Computed values

1. As4Te3S3 [#11]: r2SCAN+rVV10 unit cell volume 509.4 Å³, number of atoms in the cell 20
2. In2Sn [#225]: LDA unit cell volume (Z = 4) 344.6 Å³
3. K2Sr2USe6 [#12]: r2SCAN+rVV10 volume of the conventional unit cell 728.6 Å³, number of formula units Z 2
4. TaWO4 [#65]: PBE cell volume 137.6 Å³, number of atoms in the cell 12
5. N2BrCl [#51]: r2SCAN+D4 unit cell volume 228.7 Å³, number of formula units Z 2
6. KSnBr3 (potassium tin tribromide) [#161]: r2SCAN0 unit-cell volume (hexagonal axes) 1183 Å³, number of formula units Z 6
7. PtPd4Cu4 [#139]: EAM (force field) unit cell volume (Z = 2) 241.1 Å³
8. KIn6SbAs4Te2 [P-4m2]: r²SCAN unit-cell volume 445.2 Å³, number of formula units Z 1
9. Hf3GeO8 [#47]: PET-OMAD-S (machine-learned potential) unit cell volume (12 atoms) 122.9 Å³
10. TaBi [P4/nmm]: PBE unit-cell volume 104.1 Å³, number of formula units Z 2
11. HgCdS2 [P3m1]: LDA volume of the conventional unit cell 95.96 Å³, number of formula units Z 1, volume per atom 23.99 Å³
12. TiRu2O6 [#113]: r²SCAN unit cell volume (72 atoms) 753.8 Å³